Simulation summary

[r²SCAN+U] Ba2NiTaO6 [Fm-3m]: Ni local moment = 1.41 μB, O local moment = -0.08 μB
[r2SCAN] ScFe4P2 [P4_2/mnm, tetragonal]: Sc local moment = -0.16 μB, Fe local moment = 2.61 μB
[r2SCAN] CoNi2Ir [Cm, monoclinic]: Co local moment = 2.07 μB, Ir local moment = 0.60 μB
[r2SCAN] Fe2PtCu [P4/mmm]: Fe local moment = 3.10 μB, Pt local moment = 0.36 μB, Cu local moment = 0.13 μB
[r²SCAN+rVV10] KSrPuBr6 [P-31c, trigonal]: Pu local moment = 4.80 μB
[r2SCAN] HfNbRu2 [P4/mmm, tetragonal]: Ru local moment = 0.16 μB
[r2SCAN] Li2CuZnF8 [Cmmm, orthorhombic]: Cu local moment = 1.03 μB, Zn local moment = 0.19 μB
[r²SCAN+U] Na2CeVF8 [P2/m, monoclinic]: Ce local moment = 0.94 μB, V local moment = 1.52 μB